Simulation summary

When Mg4Pd2Zn in P4/mmm is calculated with r2SCAN, the ρλ along the worst axis is 13.3 ×10⁻¹⁶ Ω m².